## CdNi$_2$O$_3$ (space group P-3m1)
r2SCAN+U results
cell volume (Z = 3): 186.3 Å³

## KLaBr$_4$ (space group P4/mmm)
DFT-PBEsol results
conventional cell volume: 198.0 Å³
number of formula units Z: 1

## MgCdSeS (space group I4$_1$md)
DFT-HSE06 results
unit cell volume: 326.8 Å³
number of atoms in the cell: 16
volume per atom: 20.42 Å³

## MgAgScTe3 (space group Cm)
PET-OMat-S (machine-learned potential) results
unit-cell volume (12 atoms): 415.9 Å³

## Ta$_4$C$_3$ (space group C2/m)
DFT-r2SCAN results
unit cell volume: 172.5 Å³
number of formula units Z: 2

## Zn$_2$HfO$_4$ (space group Fd-3m)
DFT-r2SCAN results
cell volume (Z = 8): 649.2 Å³

## Co3NiAlSi3 (space group Pm)
DFT-r2SCAN results
volume of the conventional unit cell (Z = 1): 94.16 Å³
volume per atom: 11.77 Å³

## LiCuZnAl$_2$Se$_2$S$_3$ (space group C222$_1$)
DFT-r2SCAN results
conventional cell volume (40 atoms): 814.0 Å³

## BaSbAs (space group P2$_1$/m)
DFT-r2SCAN results
cell volume V: 198.2 Å³
number of formula units Z: 2
volume per atom: 33.04 Å³

## Ca(N$_3$)$_2$ (space group Fddd)
DFT-HSE06 results
unit cell volume: 753.2 Å³
number of atoms in the cell: 56
volume per atom: 13.45 Å³

## In$_2$GaAlP$_4$ (space group P3m1)
WC results
unit cell volume: 185.8 Å³
number of atoms in the cell: 8

## La2TiMnO6 (space group Fm-3m)
DFT (LDA) results
cell volume V (40 atoms): 439.6 Å³